First-principles data

Task: estimate the r2SCAN result for Ca2AgZn (space group P4/mmm).
Answer: ħω_p (intraband, unscreened) 6.15 eV, minimum principal-axis bare plasma energy ħω_p,min 5.94 eV, lowest bulk plasmon energy 7.08 eV, localized surface plasmon resonance quality factor −ε1/ε2 at 633 nm 0.58, solar absorptance of an opaque sample 29 % and light transmittance τv of a 10 nm layer 50 %

Task: estimate the SOGGA result for the neutral N_i defect in NiSbAs (space group Pmn21, #31) (24-atom supercell, referenced to the pure elements) (remark: doubtful: it includes the strain energy of another functional's geometry).
Answer: ΔEf 1.9 eV

Task: estimate the r2SCAN result for AlNaSi2O6 jadeite.
Answer: wavenumber of the most intense Raman band 698 cm^-1, percentage share of the strongest Raman line in the spectrum's area 25, absolute Raman scattering efficiency of the strongest line 16 ×10⁻⁹ per cm per sr, summed Raman efficiency ΣS_i (all peaks) 66 ×10⁻⁹ per cm per sr and average electronic dielectric constant 2.73

Q: What does r2SCAN give for Cu10MgSc (space group Pmmm, #47)?
A: The interband ε2 at 0.5 eV is 108, the interband ε2 at 0.75 eV is 58, the interband ε2 at 1 eV is 37, the interband ε2 at 1.25 eV is 20, the interband ε2 at 1.5 eV is 12 and the interband ε2 at 2 eV is 13.

Q: What does r2SCAN give for the (20-1) surface of Y3IrGa3 (space group C2/m) (ending in Y over Y and Ga)?
A: The perpendicular relaxation of the outermost yttrium atoms away from the slab's central plane is -0.26 angstrom.

Q: What does AMSET (on r2SCAN's bands) give for Ag2GeS3 (space group Cmc21, #36)?
A: The photodiode electron mobility μn is 245.2 cm² V⁻¹ s⁻¹ and the hole drift mobility in the photodiode is 14.9 cm² V⁻¹ s⁻¹.

Q: What does r2SCAN give for Ag4Mg7Ca3 (space group C2/m, #12)?
A: The ħω_p (intraband, unscreened) is 4.80 eV, the minimum principal-axis bare plasma energy ħω_p,min is 3.96 eV, the lowest bulk plasmon energy is 9.86 eV, the localized surface plasmon resonance quality factor −ε1/ε2 at 633 nm is 2.6, the solar absorptance of an opaque sample is 16 % and the light transmittance τv of a 10 nm layer is 43 %.

Q: What does r2SCAN give for Ti2GaZn2N5 (space group Cc, #9)?
A: The calculated Eg^dir is 2.84 eV.

Q: What does HSE06 give for holes in Al2Mo3O12 (space group Pbcn)?
A: The Seebeck coefficient at 300 K and a carrier concentration of 1e+18 cm⁻³ is 662 μV/K, the Seebeck coefficient at 300 K and a carrier concentration of 1e+19 cm⁻³ is 464 μV/K, the Seebeck coefficient at 300 K and a carrier concentration of 1e+20 cm⁻³ is 273 μV/K and the Seebeck coefficient at 300 K and a carrier concentration of 1e+21 cm⁻³ is 107 μV/K.

Task: estimate the HSE06 result for C on Al's site next to a vacancy of O in α-Al2O3 (space group R-3c) (remark: C_Al–v_O(-1) can rearrange into a lower defect; C_Al–v_O can rearrange into a lower defect).
Answer: metastable (0/−) level relative to the valence band maximum 4.45 eV and metastable (0/−) level's depth below the conduction band minimum 3.65 eV

Q: What does r2SCAN give for MoZnRa2O6 (space group Fm-3m, #225)?
A: The incompressibility is 133 GPa.

Task: estimate the r2SCAN+rVV10 result for amorphous Ta46Ti38Ge16 oxide (remark: a learned potential made the glass).
Answer: harmonic phonon specific heat at 100 K 0.159 J g⁻¹ K⁻¹, harmonic phonon specific heat at 150 K 0.241 J g⁻¹ K⁻¹, harmonic phonon specific heat at 200 K 0.306 J g⁻¹ K⁻¹, harmonic phonon specific heat at 250 K 0.356 J g⁻¹ K⁻¹, harmonic phonon specific heat at 300 K 0.393 J g⁻¹ K⁻¹ and harmonic phonon specific heat at 400 K 0.444 J g⁻¹ K⁻¹

Q: What does r2SCAN give for Ti7ZrN8 (space group Fm-3m, #225)?
A: The per-axis rms displacement of Zr atoms from equilibrium at 298 K is 0.049 angstrom, the per-axis rms displacement of Ti atoms from equilibrium at 298 K is 0.060 angstrom and the per-axis rms displacement of N atoms from equilibrium at 298 K is 0.058 angstrom.

Task: estimate the r2SCAN result for ScTi2In (space group Cmcm).
Answer: saturation magnetisation μ_0M_s 0.54 T and Fermi-level spin polarization 31 %

Task: estimate the r2SCAN result for Ti8ON (space group P4/mmm, #123) (remark: the magnetic order is undecided).
Answer: largest atom-resolved magnetic moment 0.44 μ_B, saturation magnetisation μ_0M_s 0.00 T, magnitude of the spin polarisation of the Fermi-level density of states 0.00 % and FM stabilisation energy against the most favourable competing order -3 meV per magnetic atom

Task: estimate the r2SCAN+rVV10 result for C26H24CuN6O6 (space group P-1).
Answer: electron density-of-states effective mass 9.0 m_0, Nc at 300 K 6.7e+20 per cm³, splitting between the lowest CB and the next like-spin CB 0.35 eV, energy of the opposite-spin conduction band minimum above the CBM 0.36 eV, DOS effective mass m*_DOS (holes) 12 m_0 and NV (300 K) 1.1e+21 per cm³

Q: What does r2SCAN give for BiZr7 (space group Fm-3m, #225)?
A: The ħω_p (intraband, unscreened) is 4.51 eV, the lowest bulk plasmon energy is 16.07 eV, the localized surface plasmon resonance quality factor −ε1/ε2 at 633 nm is 0.05, the solar absorptance of an opaque sample is 38 %, the light transmittance τv of a 10 nm layer is 22 % and the mean interband ε″ (800–2500 nm) is 42.

Q: What does r2SCAN with HSE06 band edges give for the Li_Mg defect in MgGe2O5 (space group P-1, #2) (remark: further charges may be stable)?
A: The E_ZPL (electron capture, initial charge 0) is 3.24 eV, the relaxation energy for electron capture in charge state 0 is 1.20 eV, the mean energy of the phonons coupled to electron capture by a center of charge 0 is 63 meV, the lower limit of the Huang-Rhys parameter for electron capture at q = 0 is 19.0, the classical barrier for nonradiative electron capture in the 0 charge state is 0.87 eV and the luminescence band maximum for radiative capture of an electron by the defect with charge 0 is 2.04 eV.

Q: What does r2SCAN with its own U and V give for V4O7 (space group P-1, #2) (DFT+U geometry obtained with the r2SCAN functional)?
A: The spin moment of vanadium is 1.52 μ_B.

Q: What does r2SCAN give for ScNbO4 (space group C2/c)?
A: The distance to the convex hull is 29 meV/atom, the energy of cohesion is 6.97 eV atom⁻¹ and the density is 5.09 g/cm³.

Q: What does PBEsol give for Ag4C2SO5 (space group Pm, #6)?
A: The cell volume per atom is 14 Å3/atom.

Task: estimate the r2SCAN+U result for Sr2NiPtO6 (space group C2/m).
Answer: density 7.12 g/cm³

Q: What does r2SCAN+rVV10 give for BeTe (space group R-3m)?
A: The splitting of the top two valence bands is 0.00 eV.

Q: What does r2SCAN give for Sc3AuZn2 (space group P4/mmm)?
A: The ħω_p (intraband, unscreened) is 4.18 eV, the minimum principal-axis bare plasma energy ħω_p,min is 3.80 eV, the lowest bulk plasmon energy is 12.81 eV, the localized surface plasmon resonance quality factor −ε1/ε2 at 633 nm is 0.01, the solar absorptance of an opaque sample is 47 % and the light transmittance τv of a 10 nm layer is 35 %.

Q: What does r2SCAN give for W2Y2Si2C (space group C2/m, #12)?
A: The Vzz at the C nucleus is -3.34 ×10²¹ V/m² and the quadrupole asymmetry parameter for carbon is 0.50.

Task: estimate the r2SCAN result for NiCa2Ge3 (space group Fmmm, #69).
Answer: ⟨q_Bader⟩(Ca) 1.42 e, ⟨q_Bader⟩(Ni) -0.59 e and ⟨q_Bader⟩(Ge) -0.75 e

Task: estimate the r2SCAN result for PbSnAs2O8 (space group C2/m, #12).
Answer: distance to the convex hull 9 meV/atom, energy of cohesion 4.38 eV atom⁻¹, density 5.77 g/cm³ and formation energy with SOC -1.469 eV atom⁻¹

Task: estimate the r2SCAN result for Ba5Sr4Ca3 (space group P-1) (remark: metallic, and in good metals electrons carry most of the heat).
Answer: Pugh's ductility index (B/G) 1.76, longitudinal wave velocity 2.63 km s⁻¹, transverse speed of sound 1.50 km s⁻¹, Debye velocity 1.66 km s⁻¹, θ_Debye 128 K and theoretical minimum κL 0.21 W/m-K

Q: What does LDA give for a neutral Hf vacancy (next to 6 S) in a sheet of Hf2SnS5Se (27-atom cell, from the pure elements) (remark: doubtful: it includes the strain energy of another functional's geometry)?
A: The ΔEf is 6.8 eV.

Q: What does r2SCAN give for Ag14MgSb (space group Amm2, #38)?
A: The ⟨q_Bader⟩(Mg) is 1.57 e, the ⟨q_Bader⟩(Ag) is -0.09 e and the ⟨q_Bader⟩(Sb) is -0.30 e.

Task: estimate the HSE06+SOC result for mobile holes (h⁺) in pyroxene-type GaBiO3.
Answer: max. power factor/τ (T = 300 K) 14 ×10¹⁰ W/(m K² s), max. power factor/τ (T = 600 K) 31 ×10¹⁰ W/(m K² s) and max. power factor/τ (T = 900 K) 41 ×10¹⁰ W/(m K² s)

Q: What does r2SCAN give for Na4ReN3 (space group Cc)?
A: The ⟨V_Bader⟩(Na) is 9.6 Å^3, the ⟨V_Bader⟩(Re) is 25.3 Å^3 and the ⟨V_Bader⟩(N) is 22.3 Å^3.